Y2TeS (R3m), I_Te center, substitution level 1/13 by PBEsol => ΔE_sub 0.85 eV
Cu2Fe2WS5 (P-1) by r²SCAN+rVV10 => D_calc 5.58 g/cm3, E_hull (compound itself excluded from the hull) 73 meV atom⁻¹, cohesive energy (E_coh) 4.72 eV atom⁻¹, DOS at the Fermi level 0.13 per eV per atom
Mo0.25W0.75Se2/WTe2 heterobilayer by r²SCAN+rVV10 with HSE06 band edges (remark: this method failed a lab check: barrier for holes) => valence band lineup (WTe2 measured from Mo0.25W0.75Se2) 0.610 eV
LiNi2Si (Fm-3m) by r²SCAN => plasma energy 6.96 eV, v_F,rms 5.95 ×10⁵ m/s, resistivity–mean free path product (ρλ) 6.35 ×10⁻¹⁶ Ω m²
CoSbP (P21/c) by r²SCAN => n(P 3p) per atom summed over filled states 3.6, DOS-weighted average of E − E_VBM over occupied P 3p states -4.03 eV
NaLi3Si6 (Pnma) by r²SCAN + spin-orbit coupling (remark: The undoped crystal's own electrons and holes change the coefficient by 10 μV/K or more up to 10¹⁸ per cm³ at 300 K, up to 10¹⁹ at 600 K and up to 10²⁰ at 900 K, and the second set's often at heavier doping and lower temperature too. Those values hang on the gap, and on giving electrons and holes the same relaxation time. r2SCAN usually makes a gap too narrow. HSE06 gives these bands a gap of 0.47 eV) => intrinsic σ/τ along c at 300 K 0.016 ×10¹⁸ per Ω m s, intrinsic σ/τ along c at 600 K 0.55 ×10¹⁸ per Ω m s, intrinsic σ/τ along c at 900 K 2.1 ×10¹⁸ per Ω m s
B4 ZnO, Si_Zn-In_Zn associate by HSE06 => binding energy E_b ((In_Zn–Si_Zn)^3+ from In_Zn^+ + Si_Zn^2+, positive if bound) -0.94 eV
Li2DySbS4 (P2/m) by r²SCAN => shortest Li–S bond length 2.71 Å, shortest Dy–S bond length 2.73 Å, shortest Sb–S bond length 2.74 Å
BaTbAgTe3 (Cmcm) by r²SCANh (remark: 4f levels left out) => theoretical E_gap 1.51 eV
La5Bi3 (P63/mcm), La migration by the vacancy mechanism, path: the easiest by r²SCAN+rVV10 on a learned potential's paths => migration energy ΔE_m 0.97 eV
Mn2CoGe (F-43m) by HISS (remark: doubtful: the run may have ended in a false, metastable or unconverged electronic or spin state) => lowest optical phonon frequency at Γ (imaginary shown as negative) 140.4 1/cm
Cl (Fmmm), at 2 GPa by rVV10 => lowest optical phonon frequency at Γ (imaginary shown as negative) -47.64 1/cm
Bi2S2Te (R3m), 2D slab, 2-layer-thick film by PET-OMAD-S+D3(BJ) (machine-learned potential) => cleavage energy E_cl 0.70 J m⁻²
Cu2ZnGeSe2S2 (Fmm2), temp. 300 K by r²SCAN => lattice thermal conductivity along the a axis within a single 100 nm grain 3.1 W/(m K), b-axis κ_ph within one 100 nm crystallite 3.2 W/(m K), lattice thermal conductivity along the c axis within a single 100 nm grain 2.3 W/(m K)
BiMgZnO4 (Imma) by r²SCAN => distance to the convex hull 128 meV atom⁻¹, cohesive energy (E_coh) 4.07 eV atom⁻¹, D_calc 6.78 g/cm3, spin-orbit-corrected formation energy per atom -1.596 eV atom⁻¹
Co2NiPt3 (Cmmm) by r²SCAN + spin-orbit coupling => spin magnetization μ₀M 0.91 T
Zn2Si2PSb3 (C2) by PBEsol => hole effective mass m_h* harmonically averaged over directions 0.132 m₀, VRH shear modulus G 35.83 GPa, Young's modulus (Voigt–Reuss–Hill average) 90.56 GPa, max. Γ phonon freq. (computed cell) 428.2 1/cm, ν_VRH 0.264, v_L (polycrystal) 4.778 km s⁻¹
Ca2Be3N3F (Cmce) by HSE06 => theoretical E_g^dir 3.76 eV, D_calc 2.81 g/cm3, E_hull (compound itself excluded from the hull) 6 meV atom⁻¹
Ba3AlO3NHF (Cmce), (111) surface plane by r²SCAN+rVV10 (remark: about 0.9 eV less on a face of like energy) => surface electron affinity (semilocal DFT) 0.39 eV, surface IE (semilocal DFT) 4.31 eV
Ta4NbW11 (P-4m2), Hf substituting for W (site 2 of 7), 9.09% Hf by r²SCAN => DOS near E_F (about ±0.4 eV) 0.615 states/eV per atom
Ta15W (Pm-3m), Zr_Ta center (site 1 of 4), substitution level 1/30 by r²SCAN => DOS near E_F (about ±0.4 eV) 1.223 states/eV per atom
ZrPdZn (P63/mmc) by r²SCAN => ρ × λ (worst axis) 12.6 ×10⁻¹⁶ Ω m²
Y5HfRh6 (Immm) by r²SCAN => theoretical E_gap 0.00 eV
Tb2NpN4 (Pbam) by r²SCAN (remark: 4f levels left out) => distance to the convex hull 0.0 meV atom⁻¹, D_calc 10.27 g/cm3, total magnetic moment μ_tot excluding 4f electrons 0.00 μB per formula unit